We ran r2SCAN with HSE06 band edges on substitutional fluorine on the oxygen site in ferroelectric LiNbO3 (remark: further charges may be stable) and found that its number of unpaired spins in charge state +1 is 0.00 and its number of unpaired spins in charge state 0 is 1.
We ran r2SCAN with HSE06 band edges on substitutional lanthanum on the calcium site in tetragonal CaCuSF [No. 129] (remark: further charges may be stable) and found that its number of unpaired spins in charge state +1 is 0.00 and its number of unpaired spins in charge state 0 is 1.